Computed values

## Y8Cu (P-62m)
r2SCAN results
4d-projected local density of states at the Fermi level per eV per yttrium atom: 0.47
3d-projected local density of states at the Fermi level per eV per copper atom: 0.035

## Co2Pt2O7 (#227)
r2SCAN+U results
Co 3d electron count per atom (filled states): 7.1
occupied Co 3d band center relative to the Fermi level: -3.03 eV
Pt 5d electron count per atom (filled states): 7.4
occupied Pt 5d band center relative to the Fermi level: -4.06 eV
O 2p electron count per atom (filled states): 4.9
occupied O 2p band center relative to the Fermi level: -3.65 eV

## Ba2InSbO (#11), calculated at 300 K
r2SCAN+rVV10 results
lattice contribution to the thermal conductivity: 2.2 W/m-K
monoisotopic lattice thermal conductivity: 2.2 W/m-K
κ_lat (grain size 100 nm): 1.5 W/m-K
lattice thermal diffusivity α_L: 1.7 mm²/s
C_V/V: 1.23 MJ/(m³ K)
heat-capacity-weighted anharmonic phonon linewidth as a percentage of frequency: 1.6

## CuScHfSe4 (#74)
r2SCAN results
shear modulus μ: 30.8 GPa
Young's modulus: 80.8 GPa
Poisson's coefficient ν: 0.31
density: 6.19 g/cm3
bulk modulus B: 72.4 GPa
universal anisotropy index (5G_V/G_R + K_V/K_R − 6): 0.32

## Na2PdO2 (#71), palladium vacancy
r2SCAN with HSE06 band edges results
remark: further charges may be stable
luminescence band width at 300 K for capture of a hole by the defect with charge -2: 0.38 eV

## AuGaTe2 (#72)
r2SCAN+rVV10 results
compression modulus: 26 GPa

## Ni6RhPt3 (#11)
r2SCAN results
net magnetization: 0.69 T
Fermi-level spin polarization: -69 %

## Pu3SeBr7 (#156)
r2SCAN+rVV10 results
spacing between the uppermost valence band and the next one of like spin: 0.00 eV
magnitude of the VBM offset between spin channels: 1.33 eV

## Ag2BiO3 (#52)
r2SCAN results
volume-normalised absorption cross-section of a small spherical particle in water over 400–700 nm: 9.9 μm²/μm³
volume-normalised absorption cross-section of a small spherical particle in water over 700–1350 nm: 9.4 μm²/μm³

## In2SiF6 (#186)
r2SCAN shifted to the HSE06 gap results
refractive index at 589 nm (E ⊥ c): 1.81
refractive index for 589 nm light polarised parallel to the c-axis: 1.80

## ErPt2Si2 (#129)
r2SCAN results
reflectivity (450 nm): 36 %
reflectivity (550 nm): 41 %
reflectivity (633 nm): 47 %
reflectivity (650 nm): 48 %

## calcite-type vanadium borate
r2SCAN+U results
m_e* (∥ ab): 4.1 m_e
conduction-band effective mass along c: 2.0 m_e

## TiTa2AlC2 (P63/mmc), on the lattice of TiMo2AlC2
HISS results
calculated bandgap: 0.0 eV

## Y3SiC (#221)
SevenNet-l3i5 (machine-learned potential) results
compression modulus: 83 GPa

## Pd3AuAl4 (#146)
r2SCAN results
DOS at E_F with SOC: 0.19 per eV per atom

## sulvanite-type copper vanadium selenide
r2SCAN results
remark: signs depend on the cell's orientation
electronic part of the linear electro-optic coefficient r41: 0.42 pm/V

## TcPO5 (#15)
r2SCAN results
magnetization M: 0.0 μB/atom

## Sr5SnSe6 (#12)
r2SCAN+rVV10 results
electron effective mass: 0.41 m_e

## C6H4PbS2 (#14)
r2SCAN+rVV10 results
electron DOS mass m_de: 1.0 m_e
conduction-band effective DOS at 300 K: 2.6e+19 per cm³
energy separation between the two lowest conduction bands: 0.00 eV
m_h: 1.2 m_e
valence band DOS mass: 3.6 m_e
hole effective density of states (Nv) at 300 K: 1.7e+20 per cm³

## Ti2AgCu (#99)
r2SCAN+SOC results
formation energy: -0.1 eV atom⁻¹

## RuCo2Ni2Si10 (#160), biaxially strained by -2.4% in the (0001) plane
r2SCAN results
N(E) within ~0.4 eV of E_F: 0.237 states/eV per atom
E_strain: 17.75 meV per atom
mean in-plane normal stress in the tension-positive convention: -9.372 GPa

## Ir2Si–GaSb(001) interface
r2SCAN results
areal energy density of the interface: 0.71 J m⁻²

## ordered Hf0.5Zr0.5O2 (#7), tantalum–vacancy defect pair (Ta_Hf–V_Zr), long-range-ordered alloy
PBE0 results
remark: some electrons of Ta_Hf–v_Zr(-7) may be the host's own; Ta_Hf–v_Zr(-7) may not be converged; Ta_Hf–v_Zr can rearrange into a lower defect; some electrons of Ta_Hf(-3) may be the host's own; v_Zr can rearrange into a lower defect
E_b (isolated defects minus complex) for Ta_Hf[3-] + V_Zr[4-] → (Ta_Hf-V_Zr)[7-]: -0.99 eV

## Mg6TiO8 (#225)
r2SCAN results
compression modulus: 148 GPa